Computed values

Crystal; Symmetry; Theory; Remark; Result
Li4NiTeO6; C2; DFT (r2SCAN); another spin order may be lower; magnetic moment 2.00 μB per formula unit
Ag2HgSiSe4; I-4; DFT (r2SCAN); -; total magnetic moment per formula unit 0.00 μB
FeCo2; P-6m2; DFT (r2SCAN); another spin order may be lower; magnetic moment 6.01 μB per formula unit
YbB6; Pm-3m; BEEF-vdW; -; net magnetic moment per formula unit 0.00 μB
Os3IrB4; Fmm2; DFT (PBEsol); -; net moment 0.00 μB/formula unit
FeCoB2; Pmn21; MS2; -; magnetic moment per formula unit 1.03 μB
Ag23RhSnSb7O32; C2; DFT (r2SCAN); -; total magnetic moment 0.00 μB per formula unit
Gd3Pd2Rh4In3; Imm2; PBEsol+U; another spin order may be lower; net magnetic moment 21.60 μB/formula unit
zinc-blende LiF; -; r²SCAN+rVV10; -; net magnetic moment per formula unit 0.00 μB
HgPSe3; C2/c; DFT (PBE); -; net magnetic moment 0.00 μB per formula unit
half-Heusler HoPtBi; -; DFT (r2SCAN); 4f moments left out; total magnetic moment 0.00 μB per formula unit
Fe6CoSi7; P4/mmm; DFT (PBEsol); another spin order may be lower; magnetic moment per formula unit 0.74 μB
NaCaB4C4; I422; DFT (r2SCAN); -; magnetic moment 0.00 μB per formula unit
Ruddlesden–Popper Sr3V2O7; -; DFT (PBEsol); -; total magnetic moment 0.15 μB per formula unit
Ni2Pd4GaSi5; Pmc21; DFT (r2SCAN); -; total magnetic moment 0.00 μB per formula unit
PbVF7; Pm; r²SCAN+U; -; total spin moment 0.00 μB per formula unit